First-principles data

We ran anisotropic Eliashberg theory in PBEsol on Ti5ON4 (space group Immm) and found that its superconducting temperature by anisotropic Eliashberg theory is 20.1 K.
When Mg$_5$Bi (space group No. 59) is calculated with r²SCAN, the elastic constant (C11) is 62.9 GPa, the elastic constant (C12) is 32.3 GPa, the elastic constant (C13) is 24.7 GPa, the elastic constant (C22) is 56.5 GPa, the elastic constant (C23) is 36.8 GPa and the elastic constant (C33) is 63.5 GPa.
When AgAu$_3$In (space group No. 11) is calculated with r²SCAN, the mean Bader basin volume (Ag) is 16.1 Å³, the mean Bader basin volume (Au) is 19.7 Å³ and the mean Bader basin volume (In) is 16.1 Å³.
We ran rSCAN on Cr3S4 (space group R-3) (at 8 GPa) and found that its density of states within about 0.4 eV of the Fermi level is 0.580 states/eV per atom.
When Sr$_2$Ag$_4$AlSn$_3$ (space group No. 115) is calculated with r²SCAN, the permittivity at 633 nm (ε1) is -8.6 and the permittivity at 633 nm (ε2) is 9.8.
We ran r²SCAN on a (010) slab of Ba$_4$RuIr$_2$O$_{10}$ (space group No. 36) (terminated by 2 O over 2 Ba and RuIrO$_2$) and found that its tensile surface stress averaged over directions is 0.9 N/m.
We ran r2SCAN+D4 on a neutral Ca self-interstitial ($\mathrm{Ca_{i}}$) in Ca$_2$BN (space group No. 12) (24-atom cell, from the pure elements) (remark: doubtful: it includes the strain energy of another functional's geometry) and found that its defect formation energy is 3.22 eV.
When CaPt$_2$Ge$_2$ (space group No. 12) is calculated with r²SCAN, the states at the Fermi level per eV per atom of its element (Ca 3d) is 0.21, the states at the Fermi level per eV per atom of its element (Pt 5d) is 0.21, the states at the Fermi level per eV per atom of its element (Ge 4s) is 0.048 and the states at the Fermi level per eV per atom of its element (Ge 4p) is 0.29.
We ran r²SCAN on tetragonal BiAlCo2Nb2 (space group I-42d) and found that its rms displacement at 298 K (Bi, c) is 0.064 Å and its rms displacement at 298 K (Bi, perpendicular to c) is 0.060 Å.
We ran r2SCAN+rVV10 with HSE06 band edges on antisite Te on the Se sublattice ($\mathrm{Te_{Se}}$) in Y$_2$TeSe$_2$ (space group No. 71) (in the growth that favours it most) and found that its formation energy with Fermi level in mid gap is 0.13 eV.
We ran r²SCAN on Hf$_8$Pd$_3$Cu (space group No. 123) and found that its states at the Fermi level per eV per atom of its element (Hf 5d) is 0.61, its states at the Fermi level per eV per atom of its element (Pd 4d) is 0.25 and its states at the Fermi level per eV per atom of its element (Cu 3d) is 0.11.
We ran r2SCAN with HSE06 band edges on a Li-for-Ca substitution ($\mathrm{Li_{Ca}}$) in CaTa$_2$O(P$_4$O$_{13}$)(P$_2$O$_7$) (space group No. 12) (in the growth that favours it most) (remark: further charges may be stable) and found that its formation energy with Fermi level at valence band top (charge 0) is 1.62 eV and its formation energy with Fermi level at valence band top (charge -1) is 3.64 eV.